DFT results

compound	symmetry	case	theory	remark	result
ZnBe₂Se₃	Cc	Zn vacancy (V_{Zn})	HSE06	-	(−/2−) defect level above the top of the valence band 1.08 eV; (−/2−) defect level below the bottom of the conduction band 2.45 eV
Cs₂RbCr₂Br₇	I4/mmm	-	r2SCAN+U+rVV10	-	magnetization 0.24 T; Fermi-level spin polarization 100 %
Ba2NiPoO6	C2/m	-	r2SCAN+U	-	spacing between the uppermost valence band and the next one of like spin 0.13 eV
BeCdGeO₄	I4̄	-	r2SCAN	-	calculated width of the largest electronic gap close to E_F 3.083 eV; calculated energy of the lowest unoccupied state relative to the highest occupied state 3.083 eV
Ba(OH)I	Pnma	I vacancy (V_{I})	DD-RSH-CAM	-	(+/0) defect level above the top of the valence band 4.86 eV; (+/0) defect level below the bottom of the conduction band 1.75 eV; (0/−) defect level above the top of the valence band 5.74 eV; (0/−) defect level below the bottom of the conduction band 0.87 eV
HfCuSi2	P4/nmm	-	r2SCAN	-	incompressibility 143 GPa
MgMn2Br6	C2/m	-	r2SCAN+U+rVV10	-	C11 28.2 GPa; C12 14.3 GPa; C13 19.5 GPa; C22 61.3 GPa; C23 12.4 GPa; C33 35.6 GPa
Tl₄Y₃NpS₈	R3̄m	-	HSE06	-	calculated electronic band gap 2.07 eV
Sc2RhIrGa4	Amm2	-	r2SCAN	-	zz component of the Rh electric-field-gradient tensor in its principal axis system 4.39 ×10²¹ V/m²; electric field gradient asymmetry η at the rhodium nucleus 0.70
In₃GaAl₂Sb₆	P3m1	-	PBEsol	-	lowest zone-center optical phonon frequency (negative if imaginary) 23.76 1/cm; mean phonon thermal conductivity κ_ph at a temperature of 300 K 8.219 W/(m K); in-plane (⊥ c) lattice thermal conductivity at 300 K 9.556 W/(m K); average κ_L at 300 K (isotopically pure) 8.283 W/(m K)
Ti2B2N	R-3m	-	r2SCAN	-	formation energy from the elements -1.37 eV atom⁻¹
CuInTiS₃	P2₁/m	-	r2SCAN	-	CBM effective mass 1.10 mₑ
Li₂CuP	F4̄3m	-	B3LYP	-	calculated minimum vertical band gap 2.818 eV
CoTeO₄	P2/m	for T = 600 K	r2SCAN+U+rVV10	-	phonon frequency below which 50% of the heat is carried for a grain size of 100 nm 103 1/cm; phonon frequency below which 90% of the heat is carried for a grain size of 100 nm 348 1/cm
SnHfS₃Te	P3m1	lattice fixed to that of SnPtS₃Te	HSE06	-	density of states N(E) averaged over approximately E_F ± 0.2 eV 0.163 states/eV per atom
NbWMo₄	P3m1	-	PET-MAD-S 1.6 (machine-learned potential)	-	lowest zone-center optical phonon frequency (negative if imaginary) 136.1 1/cm
Lu(SeO₃)F	P2₁/m	-	r2SCAN	without LO-TO splitting	highest optical phonon frequency at Γ 870 1/cm
(110) zinc-blende ZnS surface	-	terminated by ZnS over ZnS	r2SCAN	-	surface energy σ 0.55 J/m2
a-SiO₂-ZrO₂-B₂O₃ (20.9 mol% ZrO₂ and 4.7 mol% B₂O₃, balance SiO₂)	-	-	r2SCAN+rVV10	a learned potential made the glass	mass density (ρ) 2.736 g/cc; Young's modulus (Y) 60.254 GPa; average cation coordination 4.167; mean bond length ⟨d⟩ 1.707 Å; formation energy relative to the pure elements -3.040 eV atom⁻¹
Co₄AlGe₃	R3	-	r2SCAN+DMFT at 600 K with a fixed double counting, paramagnetic	-	energy gap from paramagnetic DMFT 0.0 eV; largest equal-time local moment along one axis in DMFT 1.36 Bohr magnetons; largest persistent on-site moment along one axis in the paramagnetic DMFT solution 0.26 Bohr magnetons
Hf₂Ta₄Al₃C₃	C2/c	-	r2SCAN	-	average atomic basin volume of hafnium from Bader analysis 13.8 Å³; average atomic basin volume of tantalum from Bader analysis 15.2 Å³; average atomic basin volume of aluminum from Bader analysis 18.5 Å³; average atomic basin volume of carbon from Bader analysis 11.6 Å³
TlGaSSe	P6₃mc	biaxially strained by +3.6% in the (0001) plane	PET-MAD-S 1.6+D3(BJ) (machine-learned potential)	-	lowest zone-center optical phonon frequency (negative if imaginary) 18.90 1/cm
CoCuAu₈	Cmmm	-	r2SCAN	not the ground state	calculated density 17.15 g/cc; average nearest-neighbor distance ⟨d_NN⟩ 2.751 Å; lattice parameter a 3.980 Å; unit cell dimension b 20.12 Å; lattice parameter c 4.106 Å; average nearest-neighbor distance at the 12-coordinate Au site 2.882 Å
Ba3PtZrSe3S3	Cc	-	HSE06	-	calculated lowest direct bandgap 2.42 eV